First-principles data

crystal  space group  theory  result
TlHg5Cl11  C2/m  r2SCAN+rVV10  root-mean-square displacement of Tl along one axis at 0 K 0.058 Å; root-mean-square displacement of Hg along one axis at 0 K 0.046 Å; root-mean-square displacement of Cl along one axis at 0 K 0.066 Å
Al4VO7  Cmcm  r2SCAN+U  root-mean-square displacement of Al along one axis at 0 K 0.044 Å; root-mean-square displacement of V along one axis at 0 K 0.042 Å; root-mean-square displacement of O along one axis at 0 K 0.055 Å
Ba4InTaO8  Cmmm  r²SCAN  root-mean-square displacement of Ba along one axis at 0 K 0.037 Å; root-mean-square displacement of In along one axis at 0 K 0.031 Å; root-mean-square displacement of Ta along one axis at 0 K 0.027 Å; root-mean-square displacement of O along one axis at 0 K 0.063 Å